Computed values

Calculations on AuIn₅Se₈ [P-42m, no. 111] with HSE yield a computed Eg (direct) of 0.97 eV, a computed band gap with SOC of 0.89 eV and a computed SOC-corrected minimum direct gap of 0.89 eV.